Computed values

Calculations on Y₂AgSi (Amm2) with r²SCAN yield an ε_2^inter(3 eV) of 8.3 and an ε_2^inter(5 eV) of 9.2.

With HSE06, we obtain for Mg on the Y site (Mg_Y) in orthorhombic Y₂W₃O₁₂ (remark: further charges may be stable) a (0/−1) CTL above the VBM of 0.93 eV and a (0/−1) CTL below the CBM of 5.22 eV.

Calculations on ordered SnTe₀.₂₅Se₀.₇₅ (Pm) with r2SCAN+rVV10 yield a ρ of 6.10 g/cm^3, an energy above the convex hull of competing phases of 14 meV atom⁻¹ and a cohesive energy per atom of 3.47 eV per atom.

With SevenNet-0 (machine-learned potential), we obtain for Sc₃AsS₂ (Immm) a wavenumber of the lowest-lying optical phonon at the Brillouin zone centre (negative if imaginary) of 95.31 cm-1.